Computed values

Q: What does r²SCAN give for InSi3N5 (space group P21)?
A: The unit cell volume (18 atoms) is 208.4 Å³ and the volume per atom is 11.58 Å³.

Task: estimate the r2SCAN0 result for ScNb2O6 (space group P42/mnm).
Answer: unit cell volume (18 atoms) 210.4 Å³

Task: estimate the PBE result for PdB (space group P6₃/mmc).
Answer: unit cell volume (Z = 2) 43.60 Å³

Q: What does HSE06 give for BaSr₂Zn (space group I4/mmm)?
A: The unit cell volume is 725.6 Å³, the number of atoms in the cell is 16 and the volume per atom is 45.35 Å³.

Task: estimate the r²SCAN result for Hf2OBr5 (space group I4/mmm).
Answer: unit cell volume 509.4 Å³ and number of formula units Z 2

Q: What does PBE give for Fe₃CoNi₂ (space group P4/mmm)?
A: The unit cell volume is 67.83 Å³ and the number of formula units Z is 1.

Q: What does PBE give for PbSb2O6-type calcium metaantimonate?
A: The unit cell volume (Z = 1) is 125.7 Å³.

Task: estimate the r2SCAN+rVV10 result for SrAgTaS₄ (space group P2₁/m).
Answer: unit cell volume (Z = 2) 338.1 Å³

Task: estimate the TPSS result for ThCr2Si2-type SrCo₂P₂ (space group I4/mmm).
Answer: unit cell volume 163.6 Å³, number of atoms in the cell 10 and volume per atom 16.36 Å³

Q: What does r2SCAN+rVV10 give for L12 FeNi₃ (space group Pm3̄m)?
A: The unit cell volume (4 atoms) is 43.02 Å³.

Task: estimate the r²SCAN result for MgAg₅Al₂ (space group I4/mmm).
Answer: unit cell volume 268.0 Å³ and number of formula units Z 2

Task: estimate the PBEsol result for Mo₆SbSe₈ (space group R3̄).
Answer: unit cell volume (hexagonal axes) 901.9 Å³ and number of formula units Z 3

Q: What does MACE-MPA-0 (machine-learned potential) give for LiBSe₂ (space group I4̄2d)?
A: The unit cell volume is 289.9 Å³ and the number of formula units Z is 4.

Q: What does r2SCAN+D4 give for Y(OH)Se (space group P6₃mc)?
A: The unit cell volume (8 atoms) is 128.2 Å³ and the volume per atom is 16.02 Å³.

Q: What does r2SCAN+U give for Ag₈Cr₃O₁₃ (space group P4̄)?
A: The unit cell volume is 357.4 Å³ and the number of formula units Z is 1.

Task: estimate the CHGNet 0.3.0 (machine-learned potential) result for CsAgF3 (space group I4/mcm).
Answer: unit cell volume (Z = 4) 395.1 Å³ and volume per atom 19.76 Å³

Task: estimate the PBE+D3 result for BaMn₂P₂ (space group I4/mmm).
Answer: unit cell volume (Z = 2) 178.7 Å³

Task: estimate the r²SCAN result for NaPdF₆ (space group R3̄).
Answer: unit cell volume (hexagonal axes) 326.6 Å³ and number of atoms in the cell 24

Task: estimate the PBEsol result for dilead silicate (space group Pnma).
Answer: unit cell volume (Z = 4) 417.4 Å³

Task: estimate the r2SCAN+U result for vanadium difluoride (space group P2₁2₁2).
Answer: unit cell volume 220.0 Å³, number of atoms in the cell 18 and volume per atom 12.22 Å³

Q: What does PBEsol give for HfRuCoAl (space group F4̄3m)?
A: The unit cell volume is 225.6 Å³, the number of atoms in the cell is 16 and the volume per atom is 14.10 Å³.

Q: What does r2SCAN+D4 give for NH4At (space group P-43m)?
A: The unit cell volume is 85.41 Å³ and the number of formula units Z is 1.

Q: What does PBEsol give for Au4Ag5 (space group I4/mmm)?
A: The unit cell volume (18 atoms) is 301.4 Å³ and the volume per atom is 16.74 Å³.

Q: What does PET-OMAD-S (machine-learned potential) give for NaSbTe₂ (space group P3m1)?
A: The unit cell volume (Z = 1) is 152.3 Å³.